Computed values

compound, symmetry, case, functional, surface ionization energy [eV]
(013) As1 In3 Te4 Zn1 surface, #1, "InTe2-terminated, with ZnIn2AsTe beneath, from the bulk band edges", r2SCAN+rVV10, 5.45